Computed values

We ran r2SCAN+U on trigonal SrYPuO6 (P-31c) and found that its first-neighbor distance r(Pu–O) is 2.00 Å, its first-neighbor distance r(Y–O) is 2.26 Å and its first-neighbor distance r(Sr–O) is 2.56 Å.
We ran r²SCAN on Ba2Ag5In3 (Ibam) and found that its first-neighbor distance r(Ag–In) is 2.81 Å and its first-neighbor distance r(Ba–Ag) is 3.49 Å.
We ran r²SCAN on orthorhombic Mg3PN (Pnma) and found that its first-neighbor distance r(Mg–N) is 2.11 Å and its first-neighbor distance r(Mg–P) is 2.63 Å.
When tetragonal ScCo4Al8 (I4/mmm) is calculated with r²SCAN, the first-neighbor distance r(Co–Al) is 2.47 Å and the first-neighbor distance r(Sc–Al) is 2.86 Å.